r2SCAN+rVV10 run on Ba3Ga3As5 in R-3c finished: occupied As 4s band center relative to the valence band maximum = -10.03 eV, As 4p orbital occupancy per atom = 4.2, occupied As 4p band center relative to the valence band maximum = -2.07 eV
r2SCAN+rVV10 run on CdCu2SiSe4 in I-42m finished: calculated smallest valence-to-conduction band gap at the same k-point = 0.768 eV
r2SCAN+D3(BJ) run on NiTeS in P3m1, ultrathin sheet, N = 4 layers finished: cleaving energy = 0.81 J/m2
r2SCAN+U run on Nb2V2O5 in C2/m finished: mass density = 6.11 g/cm³, energy relative to the most stable decomposition products = 102 meV atom⁻¹, density of states at the Fermi level = 0.32 per eV per atom